Simulation summary

compound  symmetry  system  method  redness a*  yellowness b*  chroma C*  share of sunlight that a flat surface absorbs [%]  transmittance of daylight through a film 10 nm thick [%]  width of the hyperbolic range of photon energy [eV]
PtAu2Al6  Immm, orthorhombic  wavelength: 633, thickness: 10  DFT (PBEsol)  34  17  39  26  69  0.00